Sr8Pd3Ag2 (space group Cmmm) by DFT (r2SCAN) → plasma frequency ω$_p$ 2.60 eV, rms Fermi velocity ⟨v_F²⟩^(1/2) 4.25 ×10⁵ m/s, electrical resistivity times electron MFP 34.2 ×10⁻¹⁶ Ω m², minimum plasma energy ħω_p 2.43 eV, highest plasma frequency ω$_p$ in any direction 2.86 eV, product of bulk resistivity and mean free path (ρ$_{0λ}$) along the optimal axis 29.1 ×10⁻¹⁶ Ω m²
chalcopyrite CuGaTe2 (space group I-42d) by GW (G0W0@r2SCAN) → quasiparticle weight at the valence band maximum 0.73, renormalisation factor Z at the conduction-band minimum 0.77
HgTh$_6$Te$_5$ (space group P4/mmm, tetragonal) by r2SCAN+rVV10 → total magnetic moment per atom 0.00 μB/atom
Li2CeBiS4 (space group P2/m) by r2SCAN shifted to the HSE06 gap → direct absorption edge (α = 10 μm⁻¹) 4.85 eV, 589 nm absorption coefficient due to k-conserving transitions 0.00 per μm
Sc$_4$Sn$_2$C (space group I4/mmm, tetragonal) by DFT (r2SCAN) → calculated E$_g$ (with SOC) 0.00 eV
HfFeRuGe (space group F-43m, cubic), for T = 600 K by DFT (r2SCAN) → third-order force as a percentage of the second-order force for classical thermal displacements 14, four-phonon percentage of the total scattering rate of heat-carrying phonons 10, percentage of lattice thermal conductivity from wave-like tunnelling 2
P63/mmc Ru(0001) on C2/m GaTe(20-1) by r2SCAN+rVV10 (remark: this method failed a lab check: work of separation) → work of separation 1.14 J m⁻²
Cs$_4$H$_2$S (space group I-42d, tetragonal) by r2SCAN+rVV10 → distance to the convex hull 26 meV atom⁻¹, cohesion energy 2.25 eV per atom, mass per unit volume 3.87 g/cm³
SrSnN (space group P4/nmm) by DFT (r2SCAN) → volume-normalised absorption cross-section of a small spherical particle in water over 400–700 nm 37 μm²/μm³, volume-normalised absorption cross-section of a small spherical particle in water over 700–1350 nm 3.6 μm²/μm³
Al$_2$Si$_2$O$_7$ (space group C2/c, monoclinic) by DFT (r2SCAN) → root-mean-square displacement of Al along one axis at 298 K 0.061 Å, root-mean-square displacement of Si along one axis at 298 K 0.058 Å, root-mean-square displacement of O along one axis at 298 K 0.077 Å
C$_7$H$_4$CuN$_4$O$_3$ (space group P-1, triclinic) by r2SCAN+rVV10 → distance to the convex hull 337 meV atom⁻¹, cohesion energy 5.15 eV per atom, mass per unit volume 2.11 g/cm³
BaTi5O11 (space group P21/c) by DFT (r2SCAN) → Ba 5p orbital occupancy per atom 5.9, DOS-weighted average of E − E$_{VBM}$ over occupied Ba 5p states -10.03 eV, Ti 3d orbital occupancy per atom 1.9, DOS-weighted average of E − E$_{VBM}$ over occupied Ti 3d states -3.01 eV, O 2p orbital occupancy per atom 4.9, DOS-weighted average of E − E$_{VBM}$ over occupied O 2p states -2.15 eV